DFT results

Calculations on NaLiClBr [Pmm2] with PET-OMAD-S (machine-learned potential) yield a unit-cell volume of 106.9 Å³, a number of atoms in the cell of 4 and a volume per atom of 26.72 Å³.
With DFT-PBE, we obtain for TiO2 [P3221] a unit-cell volume (Z = 3) of 181.7 Å³.
Calculations on BaBi2In2O7 [R32] with DFT (r2SCAN) yield a unit-cell volume (hexagonal axes) of 757.0 Å³ and a number of atoms in the cell of 36.
Calculations on CaMg5O6 [C2/m] with hybrid DFT (HSE06) yield a unit-cell volume of 241.7 Å³ and a number of atoms in the cell of 24.
With DFT-PBEsol, we obtain for RuIrNi [I4mm] a unit-cell volume (Z = 2) of 76.32 Å³ and a volume per atom of 12.72 Å³.
With DFT-PBE, we obtain for Pb2(BF4)F3 [Cc] a unit-cell volume of 798.4 Å³ and a number of atoms in the cell of 40.
Calculations on Pb2Zn2Se3Te [C2] with MACE-MPA-0 (machine-learned potential) yield a unit-cell volume of 514.6 Å³ and a number of atoms in the cell of 16.
With DFT-PBE, we obtain for antiperovskite Sc3BPb a unit-cell volume (Z = 1) of 103.1 Å³ and a volume per atom of 20.63 Å³.
Calculations on LaAl3Te6 [Cc] with r²SCAN+rVV10 yield a unit-cell volume (40 atoms) of 1445 Å³.
With r²SCAN+U, we obtain for Fr2RbCoF6 [Immm] a unit-cell volume of 397.6 Å³, a number of formula units Z of 2 and a volume per atom of 19.88 Å³.
Calculations on SnZr3 [I4/mmm] with hybrid DFT (HSE06) yield a unit-cell volume (Z = 2) of 179.9 Å³.
With DFT (r2SCAN), we obtain for VW2B4 [Immm] a unit-cell volume (Z = 2) of 130.1 Å³ and a volume per atom of 9.290 Å³.
With r²SCAN+rVV10, we obtain for beta-SnS [Cmcm] a unit-cell volume of 191.3 Å³ and a number of atoms in the cell of 8.
With GFN1-xTB (tight binding), we obtain for B3PN2 [Cmcm] a unit-cell volume of 259.4 Å³ and a number of formula units Z of 4.
With r²SCAN+U, we obtain for Sc2TiO5 [Cmcm] a unit-cell volume of 400.3 Å³, a number of atoms in the cell of 32 and a volume per atom of 12.51 Å³.
With DFT (r2SCAN), we obtain for RbRuOsO6 [Imma] a unit-cell volume (36 atoms) of 515.5 Å³.
With DFT (r2SCAN), we obtain for norbergite-type Al3BO6 a unit-cell volume of 330.0 Å³ and a number of formula units Z of 4.
With r²SCAN+rVV10, we obtain for SrGaS3 [Pbca] a unit-cell volume (40 atoms) of 923.6 Å³.
With DFT-PBEsol, we obtain for rock-salt VO [Fm-3m] a unit-cell volume (8 atoms) of 70.24 Å³ and a volume per atom of 8.780 Å³.
With DFT (r2SCAN), we obtain for LuCo3B2 [P6/mmm] a unit-cell volume (Z = 1) of 62.82 Å³.
Calculations on anti-Th3P4-type Nd4Bi3 with r²SCAN+rVV10 yield a unit-cell volume of 895.4 Å³ and a number of formula units Z of 4.
With DFT-PBEsol, we obtain for ScZnIn2 [Cmcm] a unit-cell volume (16 atoms) of 318.7 Å³ and a volume per atom of 19.92 Å³.
Calculations on RbTaO3 [R3m] with r²SCAN+rVV10 yield a unit-cell volume (hexagonal axes, Z = 3) of 196.5 Å³.
Calculations on Cd2TaPd9 [P4/mmm] with DFT-PBEsol yield a unit-cell volume (Z = 1) of 183.8 Å³.
With DFT (r2SCAN), we obtain for Ce6Mg23P [Fm-3m] a unit-cell volume of 3074 Å³ and a number of formula units Z of 4.
Calculations on C7H3NO4Pb [P21/c] with r²SCAN+rVV10 yield a unit-cell volume of 721.9 Å³ and a number of atoms in the cell of 64.
Calculations on TiVGe4 [F222] with DFT (LDA) yield a unit-cell volume of 347.6 Å³, a number of atoms in the cell of 24 and a volume per atom of 14.48 Å³.
With PET-OMat-S (machine-learned potential), we obtain for CdY2Cu2 [P4/mbm] a unit-cell volume (Z = 2) of 211.9 Å³.
With DFT (LDA), we obtain for Ba4Se3Te [Pmmm] a unit-cell volume of 286.3 Å³, a number of formula units Z of 1 and a volume per atom of 35.79 Å³.
Calculations on SrO [P63/mmc] with DFT (r2SCAN) yield a unit-cell volume (4 atoms) of 67.66 Å³.
With hybrid DFT (HSE06), we obtain for Ta2Rh3Au [Pm] a unit-cell volume (Z = 1) of 93.00 Å³.
With DFT (r2SCAN), we obtain for CsRb2InBr3Cl [Pm] a unit-cell volume (8 atoms) of 327.7 Å³.